Computed values

According to hybrid DFT (HSE06), CsAg(NO3)2 [#12] has a computed direct band gap of 4.50 eV and a computed band gap with SOC of 4.47 eV.